Simulation summary

| crystal | symmetry | functional | remark | result |
|---|---|---|---|---|
| cubic Rb3BiS4 | I-43m, #217 | MACE-MPA-0+D3(BJ) (machine-learned potential) | - | conventional cell volume 505.9 Å³; number of formula units Z 2 |
| tetragonal Mg2ZrTiPd4Bi4 | I-4, #82 | GGA-PBEsol | - | conventional cell volume 522.0 Å³; number of atoms in the cell 24; volume per atom 21.75 Å³ |
| tetragonal Pb2TcO4 | I4/mmm, #139 | r²SCAN | - | cell volume (Z = 2) 197.0 Å³ |
| triclinic Pt13B2 | P-1, #2 | LDA | - | unit cell volume (Z = 1) 219.6 Å³ |
| double perovskite Cs2NaInCl6 | - | HSEsol | - | unit-cell volume (40 atoms) 1153 Å³; volume per atom 28.82 Å³ |
| orthorhombic PbSnO3 | Pnma, #62 | GGA-PBEsol | - | unit cell volume (20 atoms) 270.1 Å³; volume per atom 13.51 Å³ |
| Sr4SnS5 | I4/mmm | WC | - | volume of the unit cell 528.3 Å³; number of atoms in the cell 20 |
| LaPdSiH | P-6m2 | r²SCAN | - | unit cell volume (Z = 1) 67.08 Å³ |
| hexagonal Ni5Cu | P-6m2, #187 | GGA-PBEsol | - | volume of the unit cell (Z = 1) 63.29 Å³ |
| orthorhombic BaCdO2 | Pnma, #62 | GGA-PBEsol | - | volume of the unit cell (16 atoms) 264.2 Å³ |
| rhombohedral Ag3SBr | R3, #146 | vdW-DF-cx | - | unit cell volume (hexagonal axes, Z = 3) 329.2 Å³ |
| orthorhombic Ba2LiO3 | Immm, #71 | HSE06 | - | unit cell volume (Z = 2) 205.0 Å³; volume per atom 17.09 Å³ |
| rhombohedral InBP2 | R3m, #160 | GGA-PBE | - | conventional cell volume (hexagonal axes, Z = 3) 221.9 Å³ |
| orthorhombic ZrSi3O8 | Cmmm, #65 | r2SCAN+rVV10 | - | conventional cell volume (24 atoms) 215.1 Å³; volume per atom 8.963 Å³ |
| cubic PdSn2 | Fm-3m, #225 | r2SCAN-L | - | cell volume V (12 atoms) 277.4 Å³ |
| AlSb | - | GGA-PBEsol | - | unit cell volume 233.8 Å³; number of formula units Z 4 |
| cubic GaH3 | Fd-3m, #227 | GGA-PBE | doubtful | conventional cell volume (64 atoms) 808.2 Å³; volume per atom 12.63 Å³ |
| orthorhombic Cu2GeSTe2 | Imm2, #44 | PET-OMat-S (machine-learned potential) | - | unit cell volume (Z = 2) 292.4 Å³; volume per atom 24.36 Å³ |
| hexagonal ScB7N8 | P-6m2, #187 | PBE+D3(BJ) | - | unit cell volume (16 atoms) 158.2 Å³ |
| orthorhombic SrOsAl4 | Pmma, #51 | r²SCAN | - | unit-cell volume (12 atoms) 242.6 Å³ |
| tetragonal Ba2HfSe4 | I4/mmm, #139 | r2SCAN+rVV10 | - | unit cell volume 430.9 Å³; number of formula units Z 2 |
| LiGa | Fd-3m | RPBE | - | volume of the conventional unit cell 258.3 Å³; number of atoms in the cell 16; volume per atom 16.15 Å³ |
| orthorhombic TaMn2Cr3 | Amm2, #38 | PET-OMat-S (machine-learned potential) | - | unit cell volume (12 atoms) 149.5 Å³ |
| ZnGa4P4S | R3m | HSE06 | - | volume of the conventional unit cell (hexagonal axes, 30 atoms) 610.9 Å³; volume per atom 20.36 Å³ |
| monoclinic SnGeI4 | P2/m, #10 | r²SCAN | - | volume of the conventional unit cell 242.9 Å³; number of formula units Z 1 |
| orthorhombic Ba3Gd2WO9 | Immm, #71 | PBE+U | - | cell volume (60 atoms) 990.0 Å³ |
| hexagonal Th7CoCu3Si9 | P-6, #174 | r²SCAN | - | conventional cell volume 416.2 Å³; number of atoms in the cell 20; volume per atom 20.81 Å³ |
| B3 MgS | - | HSE06 | - | unit cell volume (Z = 4) 181.6 Å³ |
| Y3ScB8 | P6/mmm | MACE-MPA-0 (machine-learned potential) | - | volume of the unit cell (Z = 1) 137.4 Å³; volume per atom 11.45 Å³ |
| triclinic C9H4OF4 | P1, #1 | r2SCAN+rVV10 | - | unit-cell volume 185.0 Å³; number of formula units Z 1 |
| rhombohedral LaNi2Ga | R-3m, #166 | rev-vdW-DF2 | - | unit cell volume (hexagonal axes, 12 atoms) 216.4 Å³ |
| Co2ZrSi2 | I4/mmm | GGA-PBE | - | conventional cell volume 135.4 Å³; number of atoms in the cell 10 |